HSE12 run on MnFeZn₄ (Immm, no. 71) finished: unit cell volume (12 atoms) = 177.0 Å³, volume per atom = 14.75 Å³
HSE06 run on LiHo₃Ge₂O₈F₂ (C2/c, no. 15) finished: unit cell volume = 780.2 Å³, number of atoms in the cell = 64, volume per atom = 12.19 Å³
RPBE run on B2 NiMn (Pm-3m, no. 221) finished: unit cell volume = 25.77 Å³, number of atoms in the cell = 2
r2SCAN+rVV10 run on CaMg₂P₂O₈ (P-3, no. 147) finished: unit cell volume (13 atoms) = 172.5 Å³
PET-MAD-S 1.6 (machine-learned potential) run on Au₆Cu (R-3m, no. 166) finished: unit cell volume (hexagonal axes) = 357.4 Å³, number of formula units Z = 3
CHGNet 0.3.0 (machine-learned potential) run on BaCaTi2O6 (P4/mmm) finished: unit cell volume = 124.5 Å³, number of atoms in the cell = 10
PBEsol run on Ru₂SiGe (Fm-3m, no. 225) finished: unit cell volume = 207.2 Å³, number of formula units Z = 4
MACE-MPA-0 (machine-learned potential) run on Pb₂SeTe (P4/mmm, no. 123) finished: unit cell volume = 132.1 Å³, number of formula units Z = 1, volume per atom = 33.03 Å³
r2SCAN+SOC run on Ag2ZnF4 (I-4) finished: unit cell volume (14 atoms) = 285.4 Å³
PBE run on cubic KZnF₃ finished: unit cell volume = 70.59 Å³, number of formula units Z = 1
HSE06 run on ordered Sn₀.₁₂₅Ge₀.₆₂₅Si₀.₂₅ (I-4, no. 82) finished: unit cell volume (16 atoms) = 374.1 Å³
r2SCAN run on RbDy₂AlO₅ (P2₁/c, no. 14) finished: unit cell volume = 1192 Å³, number of atoms in the cell = 72
SevenNet-l3i5 (machine-learned potential) run on CoAgAl (F-43m, no. 216) (remark: not the ground state) finished: unit cell volume = 208.2 Å³, number of formula units Z = 4
PBE run on Ga₆As₂PSb₃ (P31m, no. 157) finished: unit cell volume (Z = 1) = 315.5 Å³, volume per atom = 26.29 Å³
PBEsol run on Ti₄VN₅ (Immm, no. 71) finished: unit cell volume (Z = 2) = 182.6 Å³
r2SCAN run on NaTa₃O₈ (P2₁/m, no. 11) finished: unit cell volume (Z = 2) = 372.5 Å³
PET-OMAD-S (machine-learned potential) run on rutile NbO₂ finished: unit cell volume (Z = 2) = 69.97 Å³, volume per atom = 11.66 Å³
r2SCAN+D3(BJ) run on ZrPtS₂Se₂ (P3m1, no. 156) finished: unit cell volume (Z = 1) = 131.8 Å³
PBEsol run on Ag₃CuAl₆ (P3m1, no. 156) finished: unit cell volume = 167.8 Å³, number of atoms in the cell = 10
r2SCAN run on Cr₂S (Fm-3m, no. 225) finished: unit cell volume = 190.4 Å³, number of atoms in the cell = 12, volume per atom = 15.87 Å³
optB86b-vdW run on B1 YN finished: unit cell volume = 116.1 Å³, number of formula units Z = 4
HSE06 run on Zn₆PtO₈ (Fm-3m, no. 225) finished: unit cell volume = 631.2 Å³, number of formula units Z = 4, volume per atom = 10.52 Å³
r2SCAN+rVV10 run on Ba₃TaF₁₁ (Cmc2₁, no. 36) finished: unit cell volume (60 atoms) = 914.4 Å³
PET-OMat-S+D3(BJ) (machine-learned potential) run on low quartz (SiO₂) finished: unit cell volume = 113.8 Å³, number of atoms in the cell = 9, volume per atom = 12.65 Å³
r2SCAN+rVV10 run on SrCeN₂ (R-3m, no. 166) finished: unit cell volume (hexagonal axes) = 203.8 Å³, number of atoms in the cell = 12, volume per atom = 16.98 Å³
r2SCAN+rVV10 run on Mo₃Co₃Ge₂Si₂ (Pm, no. 6) finished: unit cell volume (Z = 1) = 138.0 Å³
r2SCAN run on RbK2InCl4 (P2/m) finished: unit cell volume (8 atoms) = 261.9 Å³
WC run on ordered Ba₀.₅Ca₀.₅S (R-3m, no. 166) finished: unit cell volume (hexagonal axes) = 323.2 Å³, number of atoms in the cell = 12
MACE-MPA-0+D3(BJ) (machine-learned potential) run on La₂SSeH₂ (P-3m1, no. 164) finished: unit cell volume = 109.8 Å³, number of atoms in the cell = 6, volume per atom = 18.30 Å³
r2SCAN+rVV10 run on HgGaBSe₄ (Pc, no. 7) finished: unit cell volume = 311.9 Å³, number of atoms in the cell = 14
r2SCAN+U run on Ba₄Mn₃ScO₁₂ (R-3m, no. 166) finished: unit cell volume (hexagonal axes) = 796.8 Å³, number of atoms in the cell = 60
HSE06+D3 run on SrSnS₂ (P2₁/m, no. 11) finished: unit cell volume (8 atoms) = 202.6 Å³, volume per atom = 25.32 Å³